Simulation summary

When the Sr-Ni-Rh-Ga compound SrNiRhGa<sub>2</sub> (space group I-4m2, tetragonal) is calculated with r²SCAN, the unit cell volume (10 atoms) is 186.5 Å³.